Calculations on Na3Tm3ZrS8 in R-3m with hybrid DFT (HSE06) (remark: 4f levels left out) yield a calculated band gap of 2.75 eV.
Calculations on La5Pb3Se in P63/mcm with DFT (r2SCAN) yield a plasma frequency of 1.19 eV, a rms Fermi velocity of 1.99 ×10⁵ m/s, a resistivity times mean free path of 73.9 ×10⁻¹⁶ Ω m², a lowest plasma frequency of 1.00 eV, a highest plasma frequency of 1.51 eV and a resistivity times mean free path along best axis of 48.8 ×10⁻¹⁶ Ω m².